Crystal; Symmetry; Case; Method; Remark; Result
Ag2As3; C2/m, monoclinic; holes in the valence band; HSE06+SOC; -; "Seebeck coefficient α for a doping density of 1e+18/cm³ at 600 K 645 μV K⁻¹; Seebeck coefficient α for a doping density of 1e+19/cm³ at 600 K 467 μV K⁻¹; Seebeck coefficient α for a doping density of 1e+20/cm³ at 600 K 271 μV K⁻¹; Seebeck coefficient α for a doping density of 1e+21/cm³ at 600 K 94 μV K⁻¹"
Ba3Nb6Si4O26; P-62m; holes; HSE06+SOC; The holes are so heavy that they may hop rather than move in bands, which the calculation assumes; "Seebeck coefficient α for a doping density of 1e+18/cm³ at 600 K 808 μV K⁻¹; Seebeck coefficient α for a doping density of 1e+19/cm³ at 600 K 610 μV K⁻¹; Seebeck coefficient α for a doping density of 1e+20/cm³ at 600 K 410 μV K⁻¹; Seebeck coefficient α for a doping density of 1e+21/cm³ at 600 K 206 μV K⁻¹"
Ba2OTe; P4/nmm, tetragonal; holes in the valence band; r²SCAN+SOC; -; "Seebeck coefficient α for a doping density of 1e+18/cm³ at 600 K 672 μV K⁻¹; Seebeck coefficient α for a doping density of 1e+19/cm³ at 600 K 474 μV K⁻¹; Seebeck coefficient α for a doping density of 1e+20/cm³ at 600 K 282 μV K⁻¹; Seebeck coefficient α for a doping density of 1e+21/cm³ at 600 K 120 μV K⁻¹"
Bi2MgHfO6; R3, rhombohedral; holes in the valence band; HSE06+SOC; -; "Seebeck coefficient α for a doping density of 1e+18/cm³ at 600 K 840 μV K⁻¹; Seebeck coefficient α for a doping density of 1e+19/cm³ at 600 K 641 μV K⁻¹; Seebeck coefficient α for a doping density of 1e+20/cm³ at 600 K 443 μV K⁻¹; Seebeck coefficient α for a doping density of 1e+21/cm³ at 600 K 245 μV K⁻¹"
CaScO(BO3); Pnma, orthorhombic; holes in the valence band; HSE06+SOC; -; "Seebeck coefficient α for a doping density of 1e+18/cm³ at 600 K 725 μV K⁻¹; Seebeck coefficient α for a doping density of 1e+19/cm³ at 600 K 527 μV K⁻¹; Seebeck coefficient α for a doping density of 1e+20/cm³ at 600 K 330 μV K⁻¹; Seebeck coefficient α for a doping density of 1e+21/cm³ at 600 K 146 μV K⁻¹"
Sr5Ge3; I4/mcm, tetragonal; CB electrons; r²SCAN+SOC; The undoped crystal's own electrons and holes change the coefficient by 10 μV/K or more up to 10²⁰ per cm³ at 300 K, up to 10²¹ at 600 K and up to 10²¹ at 900 K, and the second set's often at heavier doping and lower temperature too. Those values, of which some even have their sign reversed, hang on the overlap, and on giving electrons and holes the same relaxation time. r2SCAN can close a real gap. HSE06 gives these bands no gap; "Seebeck coefficient α for a doping density of 1e+18/cm³ at 600 K 7 μV K⁻¹; Seebeck coefficient α for a doping density of 1e+19/cm³ at 600 K 7 μV K⁻¹; Seebeck coefficient α for a doping density of 1e+20/cm³ at 600 K 3 μV K⁻¹; Seebeck coefficient α for a doping density of 1e+21/cm³ at 600 K -40 μV K⁻¹"
Hf(AsO4)F; C2/m, monoclinic; CB electrons; HSE06+SOC; -; "Seebeck coefficient α for a doping density of 1e+18/cm³ at 600 K -662 μV K⁻¹; Seebeck coefficient α for a doping density of 1e+19/cm³ at 600 K -465 μV K⁻¹; Seebeck coefficient α for a doping density of 1e+20/cm³ at 600 K -277 μV K⁻¹; Seebeck coefficient α for a doping density of 1e+21/cm³ at 600 K -119 μV K⁻¹"
Ag2BeSnSe4; I-42m, tetragonal; holes in the valence band; HSE06+SOC; -; "Seebeck coefficient α for a doping density of 1e+18/cm³ at 600 K 610 μV K⁻¹; Seebeck coefficient α for a doping density of 1e+19/cm³ at 600 K 422 μV K⁻¹; Seebeck coefficient α for a doping density of 1e+20/cm³ at 600 K 250 μV K⁻¹; Seebeck coefficient α for a doping density of 1e+21/cm³ at 600 K 114 μV K⁻¹"
SrBiCuSe3; P2_1/m, monoclinic; CB electrons; r²SCAN+SOC; The undoped crystal's own electrons and holes change the coefficient by 10 μV/K or more up to 10¹⁹ per cm³ at 600 K and up to 10²⁰ at 900 K, and the second set's often at heavier doping and lower temperature too. Those values hang on the gap, and on giving electrons and holes the same relaxation time. r2SCAN usually makes a gap too narrow. HSE06 gives these bands a gap of 0.93 eV; "Seebeck coefficient α for a doping density of 1e+18/cm³ at 600 K -170 μV K⁻¹; Seebeck coefficient α for a doping density of 1e+19/cm³ at 600 K -262 μV K⁻¹; Seebeck coefficient α for a doping density of 1e+20/cm³ at 600 K -152 μV K⁻¹; Seebeck coefficient α for a doping density of 1e+21/cm³ at 600 K -33 μV K⁻¹"
Zr2FePdBi2; I-42d, tetragonal; holes in the valence band; r²SCAN+SOC; The undoped crystal's own electrons and holes change the coefficient by 10 μV/K or more up to 10¹⁸ per cm³ at 600 K and up to 10¹⁹ at 900 K, and the second set's often at heavier doping and lower temperature too. Those values, of which some even have their sign reversed, hang on the gap, and on giving electrons and holes the same relaxation time. HSE06 gives these bands a gap of 1.00 eV; "Seebeck coefficient α for a doping density of 1e+18/cm³ at 600 K 667 μV K⁻¹; Seebeck coefficient α for a doping density of 1e+19/cm³ at 600 K 586 μV K⁻¹; Seebeck coefficient α for a doping density of 1e+20/cm³ at 600 K 390 μV K⁻¹; Seebeck coefficient α for a doping density of 1e+21/cm³ at 600 K 200 μV K⁻¹"
MgSeO3·2H2O; P2_1/c, monoclinic; holes in the valence band; HSE06+SOC; The holes are so heavy that they may hop rather than move in bands, which the calculation assumes; "Seebeck coefficient α for a doping density of 1e+18/cm³ at 600 K 792 μV K⁻¹; Seebeck coefficient α for a doping density of 1e+19/cm³ at 600 K 593 μV K⁻¹; Seebeck coefficient α for a doping density of 1e+20/cm³ at 600 K 396 μV K⁻¹; Seebeck coefficient α for a doping density of 1e+21/cm³ at 600 K 203 μV K⁻¹"
Ba3CaSb2O9; C2/c; holes; r²SCAN+SOC; The holes are so heavy that they may hop rather than move in bands, which the calculation assumes; "Seebeck coefficient α for a doping density of 1e+18/cm³ at 600 K 816 μV K⁻¹; Seebeck coefficient α for a doping density of 1e+19/cm³ at 600 K 618 μV K⁻¹; Seebeck coefficient α for a doping density of 1e+20/cm³ at 600 K 420 μV K⁻¹; Seebeck coefficient α for a doping density of 1e+21/cm³ at 600 K 224 μV K⁻¹"
Sr6Te3SeS2; C2/m, monoclinic; CB electrons; HSE06+SOC; -; "Seebeck coefficient α for a doping density of 1e+18/cm³ at 600 K -575 μV K⁻¹; Seebeck coefficient α for a doping density of 1e+19/cm³ at 600 K -378 μV K⁻¹; Seebeck coefficient α for a doping density of 1e+20/cm³ at 600 K -189 μV K⁻¹; Seebeck coefficient α for a doping density of 1e+21/cm³ at 600 K -51 μV K⁻¹"
cubic perovskite rubidium lead trichloride; -; holes in the valence band; r²SCAN+SOC; -; "Seebeck coefficient α for a doping density of 1e+18/cm³ at 600 K 360 μV K⁻¹; Seebeck coefficient α for a doping density of 1e+19/cm³ at 600 K 177 μV K⁻¹; Seebeck coefficient α for a doping density of 1e+20/cm³ at 600 K 62 μV K⁻¹"
C10H14B2CdCl4N2O4; P-1, triclinic; holes in the valence band; r²SCAN+SOC; -; "Seebeck coefficient α for a doping density of 1e+18/cm³ at 600 K 750 μV K⁻¹; Seebeck coefficient α for a doping density of 1e+19/cm³ at 600 K 552 μV K⁻¹; Seebeck coefficient α for a doping density of 1e+20/cm³ at 600 K 353 μV K⁻¹; Seebeck coefficient α for a doping density of 1e+21/cm³ at 600 K 149 μV K⁻¹"
Zr2Be17; R-3m, rhombohedral; holes in the valence band; r²SCAN+SOC; The undoped crystal's own electrons and holes change the coefficient by 10 μV/K or more up to 10²¹ per cm³ at 300 K, up to 10²¹ at 600 K and up to 10²¹ at 900 K, and the second set's often at heavier doping and lower temperature too. Those values hang on the overlap, and on giving electrons and holes the same relaxation time; "Seebeck coefficient α for a doping density of 1e+18/cm³ at 600 K 4 μV K⁻¹; Seebeck coefficient α for a doping density of 1e+19/cm³ at 600 K 4 μV K⁻¹; Seebeck coefficient α for a doping density of 1e+20/cm³ at 600 K 4 μV K⁻¹; Seebeck coefficient α for a doping density of 1e+21/cm³ at 600 K 6 μV K⁻¹"